Computed values

Y5MgRh4 in P4/mmm by DFT-r2SCAN -> mean Y Bader volume 16.0 Å3, mean Mg Bader volume 26.8 Å3, mean Rh Bader volume 27.1 Å3
Y3SeBr4Cl3 in #156 by r2SCAN+rVV10 -> mean Y Bader volume 14.6 Å3, mean Se Bader volume 38.8 Å3, mean Br Bader volume 39.5 Å3, mean Cl Bader volume 34.6 Å3
Cr3MnAl2 in #99 by DFT-r2SCAN -> mean Cr Bader volume 14.2 Å3, mean Mn Bader volume 14.8 Å3, mean Al Bader volume 12.3 Å3
Mg2SnBi in #123 by r2SCAN+rVV10 -> mean Mg Bader volume 8.4 Å3, mean Sn Bader volume 40.0 Å3, mean Bi Bader volume 42.1 Å3
C14H14N2O2S in #2 by r2SCAN+rVV10 -> mean C Bader volume 9.9 Å3, mean H Bader volume 6.2 Å3, mean O Bader volume 15.7 Å3, mean N Bader volume 12.7 Å3, mean S Bader volume 26.1 Å3
Ca2PtIn in #38 by DFT-r2SCAN -> mean Ca Bader volume 15.7 Å3, mean Pt Bader volume 39.5 Å3, mean In Bader volume 36.3 Å3
VWFe in #129 by DFT-r2SCAN -> mean V Bader volume 10.5 Å3, mean W Bader volume 17.1 Å3, mean Fe Bader volume 13.7 Å3
Sc3BiSb2 in #71 by r2SCAN+rVV10 -> mean Sc Bader volume 12.4 Å3, mean Bi Bader volume 39.5 Å3, mean Sb Bader volume 38.8 Å3
Bi5Sb2O12 in #12 by DFT-r2SCAN -> mean Bi Bader volume 19.5 Å3, mean Sb Bader volume 10.0 Å3, mean O Bader volume 14.9 Å3
Mg5AgAu2In2 in #127 by DFT-r2SCAN -> mean Mg Bader volume 7.2 Å3, mean Ag Bader volume 38.8 Å3, mean Au Bader volume 35.1 Å3, mean In Bader volume 32.0 Å3
RbRa2Fe2F9 in #1 by r2SCAN+U -> mean Rb Bader volume 23.0 Å3, mean Ra Bader volume 25.9 Å3, mean Fe Bader volume 9.6 Å3, mean F Bader volume 14.0 Å3
SrLa3Mn4O12 in #229 by r2SCAN+U -> mean Sr Bader volume 15.7 Å3, mean La Bader volume 17.5 Å3, mean Mn Bader volume 6.9 Å3, mean O Bader volume 11.6 Å3
ordered SrTe0.8S0.2 in #139 by r2SCAN+rVV10 -> mean Sr Bader volume 20.4 Å3, mean Te Bader volume 51.8 Å3, mean S Bader volume 42.6 Å3
Mg2CdO3 in #164 by DFT-r2SCAN -> mean Mg Bader volume 4.6 Å3, mean Cd Bader volume 13.0 Å3, mean O Bader volume 13.7 Å3
TaO2Br in Cmcm by r2SCAN+rVV10 -> mean Ta Bader volume 9.6 Å3, mean O Bader volume 13.0 Å3, mean Br Bader volume 32.9 Å3
Sc2AuZn in P4/mmm by DFT-r2SCAN -> mean Sc Bader volume 11.6 Å3, mean Au Bader volume 28.4 Å3, mean Zn Bader volume 23.8 Å3
Cs3Pb2PaO6 in #164 by DFT-r2SCAN -> mean Cs Bader volume 34.4 Å3, mean Pb Bader volume 32.2 Å3, mean Pa Bader volume 15.6 Å3, mean O Bader volume 15.7 Å3
Cu2Zn3(AsO4)4 in P1 by DFT-r2SCAN -> mean Cu Bader volume 10.3 Å3, mean Zn Bader volume 9.7 Å3, mean As Bader volume 7.6 Å3, mean O Bader volume 14.3 Å3
RbBiPo2 in #166 by r2SCAN+rVV10 -> mean Rb Bader volume 31.1 Å3, mean Bi Bader volume 29.0 Å3, mean Po Bader volume 51.7 Å3
YAlF6 in #225 by DFT-r2SCAN -> mean Y Bader volume 12.5 Å3, mean Al Bader volume 3.0 Å3, mean F Bader volume 16.3 Å3
NaTlAgCl3 in P21/m by r2SCAN+rVV10 -> mean Na Bader volume 9.1 Å3, mean Tl Bader volume 30.1 Å3, mean Ag Bader volume 19.5 Å3, mean Cl Bader volume 30.9 Å3
Sc9Sn3C2 in #164 by DFT-r2SCAN -> mean Sc Bader volume 13.2 Å3, mean Sn Bader volume 40.6 Å3, mean C Bader volume 17.6 Å3
Sr2RhAg2 in #12 by DFT-r2SCAN -> mean Sr Bader volume 21.2 Å3, mean Rh Bader volume 27.6 Å3, mean Ag Bader volume 30.8 Å3
CsAlF4 in #189 by DFT-r2SCAN -> mean Cs Bader volume 32.7 Å3, mean Al Bader volume 3.0 Å3, mean F Bader volume 14.4 Å3
RbAgPb2Br6 in #146 by r2SCAN+rVV10 -> mean Rb Bader volume 28.7 Å3, mean Ag Bader volume 21.4 Å3, mean Pb Bader volume 25.7 Å3, mean Br Bader volume 40.1 Å3
Ag12ZnAl3 in #123 by DFT-r2SCAN -> mean Ag Bader volume 18.0 Å3, mean Zn Bader volume 13.9 Å3, mean Al Bader volume 12.0 Å3
BaMg(CO3)2 in #148 by DFT-r2SCAN -> mean Ba Bader volume 23.9 Å3, mean Mg Bader volume 4.6 Å3, mean C Bader volume 3.3 Å3, mean O Bader volume 14.5 Å3
BaCuO2 in P63/mmc by r2SCAN+U -> mean Ba Bader volume 26.0 Å3, mean Cu Bader volume 24.8 Å3, mean O Bader volume 18.6 Å3
Sr2Rh12As7 in P-6 by DFT-r2SCAN -> mean Sr Bader volume 16.2 Å3, mean Rh Bader volume 16.5 Å3, mean As Bader volume 15.3 Å3
ordered LaIn1.5Ga0.5 in #25 by DFT-r2SCAN -> mean La Bader volume 26.0 Å3, mean In Bader volume 30.5 Å3, mean Ga Bader volume 26.2 Å3
FeNi7Rh2 in #2 by DFT-r2SCAN -> mean Fe Bader volume 10.2 Å3, mean Ni Bader volume 10.8 Å3, mean Rh Bader volume 14.5 Å3
NdCdTl in P63/mmc by DFT-r2SCAN -> mean Nd Bader volume 23.3 Å3, mean Cd Bader volume 25.2 Å3, mean Tl Bader volume 32.1 Å3